First-principles data

1. Mg5CdZn4Sn2 in I4/mmm, No. 139, +2.4% biaxial strain in (001), no Poisson relaxation: PET-OMat-S (machine-learned potential) lowest optical phonon at the zone centre (negative if imaginary) 24.59 cm⁻¹
2. In4Sb3P in Cm, No. 8, -1% uniaxial strain parallel to [001]: DFT (r2SCAN) lowest optical phonon at the zone centre (negative if imaginary) 30.85 cm⁻¹
3. LiLa2RuO6 in C2/m, No. 12: HSEsol (remark: not the ground state) lowest optical phonon at the zone centre (negative if imaginary) 86.85 cm⁻¹
4. SBr in Aea2, No. 41, at a pressure of 4 GPa: DFT (LDA) (remark: doubtful: it relaxed to a cell whose proportions differ from the given one's by over 8%) lowest optical phonon at the zone centre (negative if imaginary) 48.43 cm⁻¹
5. Ba2Zn4Bi3P in C222, No. 21, +1.5% equibiaxial strain in (001): DFT (r2SCAN) lowest optical phonon at the zone centre (negative if imaginary) 35.49 cm⁻¹
6. SrCaPt2Ga2 in P-3m1: DFT-PBEsol lowest optical phonon at the zone centre (negative if imaginary) 59.27 cm⁻¹
7. SrCaPt2Ga in Imm2, No. 44: DFT-PBEsol lowest optical phonon at the zone centre (negative if imaginary) 83.32 cm⁻¹
8. Cs2ZrBr5I in I4mm: DFT (r2SCAN) lowest optical phonon at the zone centre (negative if imaginary) 22.91 cm⁻¹
9. In3Ga5Sb8 in P3m1, No. 156: PET-OMat-S (machine-learned potential) lowest optical phonon at the zone centre (negative if imaginary) 19.04 cm⁻¹, mean lattice thermal conductivity at 300 K 6.893 W/(m K), lattice thermal conductivity across the c axis at 300 K 7.628 W/(m K), lattice thermal conductivity along the c axis at 300 K 5.423 W/(m K), mean lattice thermal conductivity at 300 K with a single isotope of each element 6.947 W/(m K)
10. C49 hafnium digermanide, -4.5% biaxial strain in (010), no Poisson relaxation: DFT-PBEsol lowest optical phonon at the zone centre (negative if imaginary) 94.43 cm⁻¹
11. hydrogen (H) in P6_3/mmc, No. 194: HSE06+D3 (remark: doubtful: two programs disagree under rVV10) lowest optical phonon at the zone centre (negative if imaginary) -199.3 cm⁻¹
12. In4N2PSb in P3m1, No. 156, -1% equibiaxial strain in (0001): DFT-PBEsol lowest optical phonon at the zone centre (negative if imaginary) 20.78 cm⁻¹